Computed values

In the lab, InP (F-43m) shows a = 5.869 Å (cubic) and a density of 4.8 g/cm³ (given as specific gravity). DFT-r2SCAN predicts that zinc-blende InP (F-43m) has a unit cell dimension a of 5.907 angstrom, a mass density of 4.699 g/cm3, an average nearest-neighbour interatomic distance of 2.558 angstrom and a shortest In–X distance (X any atom) of 2.558 angstrom. DFT-r2SCAN gives Al18Mo2Mg3 (Fd-3m) a root-mean-square displacement of Mg along one axis at 298 K of 0.113 angstrom, a root-mean-square displacement of Mo along one axis at 298 K of 0.058 angstrom and a root-mean-square displacement of Al along one axis at 298 K of 0.088 angstrom. DFT-r2SCAN predicts that RhNi2B (Cmcm) (remark: metallic, and in good metals electrons carry most of the heat) has a K/G of 3.10, a longitudinal wave velocity of 6.16 km/s, a transverse wave speed c_T of 2.92 km/s, a Debye velocity of 3.29 km/s, a Debye temperature T_D of 454 K and a κ_L,min of 1.4 W/m·K. r2SCAN+rVV10 predicts that AgMg2GeTe4 (I-42m) has an imaginary part of the interband dielectric function at 3 eV of 2.9 and an imaginary part of the interband dielectric function at 5 eV of 10.